DFT results

YPdMgGe2 (space group I-4m2) by DFT (r2SCAN) -> formation enthalpy -0.8 eV/atom
TiVO4 (space group I-4m2) by TPSS (remark: doubtful: it includes the strain energy of another functional's geometry) -> formation enthalpy -2.7 eV/atom
WReS2Te2 (space group P-3m1) by r²SCAN+D3(BJ) -> formation enthalpy -0.3 eV/atom
CoAg2PdIn2 (space group P3m1) by DFT-PBEsol -> formation enthalpy 0.0 eV/atom
BaGeS2 (space group P21/c) by r²SCAN+rVV10 -> formation enthalpy -1.4 eV/atom
NbV2S2Se4 (space group P3m1), FM spin arrangement by DFT (LDA) (remark: doubtful: it includes the strain energy of another functional's geometry) -> formation enthalpy -1.0 eV/atom
C15H10BrFO2S (space group P-1) by r²SCAN+rVV10 -> formation enthalpy -0.1 eV/atom
CuTcBr6 (space group C2/m) by r²SCAN+U+rVV10 -> formation enthalpy -0.5 eV/atom
cesium nitrite (space group Imm2) by DFT-PBEsol -> formation enthalpy -1.0 eV/atom [experimental value: CsNO2 (Pm-3m): formation enthalpy -369.45 kJ/mol, or -0.95727 eV/atom (298.15 K)]
Sc12Co6Ge (space group Im-3) by DFT (r2SCAN) -> formation enthalpy -0.3 eV/atom
rubidium tin trichloride (space group P21/m) by PBEsol+D3(BJ) (remark: doubtful: it includes the strain energy of another functional's geometry) -> formation enthalpy -1.5 eV/atom
NaAuBaTeSe (space group P2) by r²SCAN+rVV10 (remark: doubtful: it includes the strain energy of another functional's geometry) -> formation enthalpy -1.3 eV/atom
SrDy2O4 (space group Pnma) by r²SCAN+rVV10 -> formation enthalpy -3.7 eV/atom
Ca2ZnGa (space group P4/mmm) by DFT (r2SCAN) -> formation enthalpy -0.4 eV/atom
Rh5Ir (space group P4/mmm) by hybrid DFT (HSE06) (remark: doubtful: it includes the strain energy of another functional's geometry) -> formation enthalpy 0.0 eV/atom
ZrAuZn4 (space group P6/mmm) by DFT (r2SCAN) -> formation enthalpy -0.3 eV/atom
Ge4S6SeTe (space group R3m) by PET-OMat-S (machine-learned potential) -> formation enthalpy -0.1 eV/atom
Ca3Al2Ge3O12 garnet by DFT (r2SCAN) -> formation enthalpy -2.8 eV/atom
Fe4O3F5 (space group P-1) by r²SCAN+U -> formation enthalpy -2.2 eV/atom
Hf2ZrTe5Se (space group Cm) by rVV10 -> formation enthalpy -0.9 eV/atom
WNiRu3 (space group Cm) by PET-OMat-S (machine-learned potential) -> formation enthalpy 0.0 eV/atom
V6MnNi (space group P4/mmm) by DFT (r2SCAN) -> formation enthalpy -0.1 eV/atom
K2NiF4-type Ca2GeO4 (space group I4/mmm) by DFT (r2SCAN) -> formation enthalpy -2.7 eV/atom
Hf6AuSn (space group Pm-3) by DFT (r2SCAN) -> formation enthalpy -0.3 eV/atom